Simulation summary

r2SCAN predicts that O10 Ra1 Si3 Y2 in P2₁/m, monoclinic has a volume of the conventional unit cell of 441.6 Å³ and a number of atoms in the cell of 32.
PBEsol predicts that Co4 Fe2 Pd3 in C2/m, monoclinic has a volume of the conventional unit cell (Z = 2) of 219.6 Å³.
LDA predicts that Mo1 S1 Te1 in P6₃mc, hexagonal has a volume of the conventional unit cell of 120.5 Å³ and a number of formula units Z of 2.
PW91 predicts that NbZrN2 in P-6m2 has a volume of the conventional unit cell of 45.84 Å³, a number of formula units Z of 1 and a volume per atom of 11.46 Å³.
r2SCAN predicts that As2 Ti1 in I4/mcm, tetragonal has a volume of the conventional unit cell of 205.0 Å³ and a number of atoms in the cell of 12.
r2SCAN+rVV10 gives Ba2NiCu in R3m a volume of the conventional unit cell (hexagonal axes) of 399.4 Å³, a number of formula units Z of 3 and a volume per atom of 33.28 Å³.
r2SCAN+D4 gives SrZnO2 in P3121 a volume of the conventional unit cell of 180.7 Å³, a number of formula units Z of 3 and a volume per atom of 15.06 Å³.
r2SCAN gives Bi1 Sc4 Se3 in I4/mmm, tetragonal a volume of the conventional unit cell of 356.4 Å³, a number of formula units Z of 2 and a volume per atom of 22.28 Å³.
r2SCAN+rVV10 gives Ca1 Sc2 Se4 in R3̄m, rhombohedral a volume of the conventional unit cell (hexagonal axes) of 516.0 Å³ and a number of formula units Z of 3.
PBEsol predicts that Ge1 Mg1 O3 Sn1 in Cm, monoclinic has a volume of the conventional unit cell (24 atoms) of 376.0 Å³.
PET-MAD-S 1.6 (machine-learned potential) gives O8 P1 Sc2 V1 in I4̄m2, tetragonal a volume of the conventional unit cell (24 atoms) of 267.6 Å³ and a volume per atom of 11.15 Å³.
PET-OMat-S (machine-learned potential) predicts that As1 O4 W1 in I4₁/a, tetragonal has a volume of the conventional unit cell of 265.2 Å³ and a number of atoms in the cell of 24.
r2SCAN predicts that Cu1 Se2 Y1 in P3m1, trigonal has a volume of the conventional unit cell of 92.36 Å³ and a number of atoms in the cell of 4.
PET-MAD-S 1.6 (machine-learned potential) gives Ge1 Si3 Ti4 in C2/m, monoclinic a volume of the conventional unit cell of 238.0 Å³, a number of formula units Z of 2 and a volume per atom of 14.88 Å³.
r2SCAN predicts that Al1 Ge1 La1 in I4₁md, tetragonal has a volume of the conventional unit cell of 282.9 Å³, a number of formula units Z of 4 and a volume per atom of 23.57 Å³.
PBEsol gives Bi1 I1 Mn1 Se2 in C2/m, monoclinic a volume of the conventional unit cell of 527.6 Å³ and a number of atoms in the cell of 20.
r2SCAN predicts that Co1 Fe1 Mn1 Nb1 in F4̄3m, cubic has a volume of the conventional unit cell (16 atoms) of 208.3 Å³.
HSE06 gives C4 Ca1 N4 S4 Sn1 in C2, monoclinic a volume of the conventional unit cell of 534.3 Å³ and a number of formula units Z of 2.
PBEsol predicts that fcc Co has a volume of the conventional unit cell (4 atoms) of 41.57 Å³.
HSE12s+SOC predicts that C7 Hf3 Si4 in R3m, rhombohedral has a volume of the conventional unit cell (hexagonal axes) of 528.5 Å³ and a number of atoms in the cell of 42.
Stillinger-Weber (force field) predicts that ordered Cd₀.₅Hg₀.₅S in P4̄m2, tetragonal has a volume of the conventional unit cell of 99.93 Å³ and a number of atoms in the cell of 4.
r2SCAN gives Ni2 O4 Pd1 in Fd3̄m, cubic a volume of the conventional unit cell (56 atoms) of 582.4 Å³.
PBE gives Sb1 Te4 in P4/mcc, tetragonal a volume of the conventional unit cell (Z = 2) of 338.3 Å³ and a volume per atom of 33.83 Å³.
PET-MAD-S 1.6 (machine-learned potential) gives In1 Pd5 in R32, rhombohedral a volume of the conventional unit cell (hexagonal axes, 18 atoms) of 281.8 Å³.
r2SCAN predicts that Ag1 In2 Zn1 in R3̄m, rhombohedral has a volume of the conventional unit cell (hexagonal axes) of 247.1 Å³ and a number of atoms in the cell of 12.
r2SCAN gives Al2 Pd1 in Pnma, orthorhombic a volume of the conventional unit cell of 179.4 Å³, a number of atoms in the cell of 12 and a volume per atom of 14.95 Å³.
rev-vdW-DF2 predicts that InS in P63/mmc has a volume of the conventional unit cell (Z = 4) of 215.8 Å³.
r2SCAN+rVV10 gives Cl4 H2 Rb1 Tl1 in I422, tetragonal a volume of the conventional unit cell of 391.0 Å³ and a number of atoms in the cell of 16.
LDA predicts that Nb1 Re3 S4 Se4 in Pm, monoclinic has a volume of the conventional unit cell of 221.5 Å³ and a number of atoms in the cell of 12.
r2SCAN+SOC gives Ru3 Ta2 Ti2 W1 in P4mm, tetragonal a volume of the conventional unit cell of 123.5 Å³ and a number of atoms in the cell of 8.
PET-MAD-S 1.6 (machine-learned potential) gives La1 Mg5 Sr4 in P4/mmm, tetragonal a volume of the conventional unit cell of 359.1 Å³ and a number of formula units Z of 1.
r2SCAN gives La2 Lu1 O6 Sc1 in P2₁/c, monoclinic a volume of the conventional unit cell (20 atoms) of 279.6 Å³.